Simulation summary

crystal & symmetry & functional & net magnetization [μ_B/atom] \\
\hline
Ag$_{2}$GeWO$_{6}$ & R3, #146 & r²SCAN & 0.00 \\